Simulation summary

| compound | symmetry | theory | remark | ΔH_mix relative to Au3Cu2 (I4/mmm) and Pd3Cu2 (I4/mmm) [meV atom⁻¹] |
|---|---|---|---|---|
| orthorhombic Au1 Cu2 Pd2 | Cmcm | HSE06 | doubtful: the cell and its end members may not have kept one structure | -63.09 |